DFT results

monoclinic Bi₄Ti₃O₁₂; a fit to the RPA's screening (on r²SCAN's bands); inverse screening length 1.38 Å⁻¹
Ba₃Al₂S₆ (C2/c), electron transport; HSE06+SOC; Seebeck coefficient at 600 K and a carrier concentration of 1e+18 cm⁻³ -680 uV/K; Seebeck coefficient at 600 K and a carrier concentration of 1e+19 cm⁻³ -482 uV/K; Seebeck coefficient at 600 K and a carrier concentration of 1e+20 cm⁻³ -286 uV/K; Seebeck coefficient at 600 K and a carrier concentration of 1e+21 cm⁻³ -107 uV/K
Zr4Co4Ge7 (I4/mmm), (101) surface, ending in half a plane of Zr2Ge2 over 2 Co; r²SCAN; surface energy per unit area 1.81 J/m2
cubic BP(110)/orthorhombic LaScO₃(100) heterojunction; r²SCAN+rVV10 with HSE06 band edges; valence band lineup (BP measured from LaScO₃) 2.98 eV; conduction band lineup (BP measured from LaScO₃) -0.91 eV
Ba₃Ag₂In₄ (C2/m); r²SCAN; resistivity–mean free path product along the worst axis 43.0 ×10⁻¹⁶ Ω m²
FeTaNbO₆ (P4₂nm); r²SCAN+U; ΔE_hull 12 meV per atom; density ρ 6.75 g cm⁻³; E_form (SOC) -2.779 eV atom⁻¹
Ru₃Sb (P6₃/mmc); r²SCAN; mean NN distance 2.724 Å; a 5.635 Å; cell length c 4.383 Å; mean distance between the ruthenium site and the 12 closest atoms 2.772 Å
TaMo₃SSe₇ (Pm); GFN1-xTB (tight binding) (remark: doubtful: it relaxed to a cell whose proportions differ from the given one's by over 8%); DOS near E_F (about ±0.4 eV) 0.370 states/eV per atom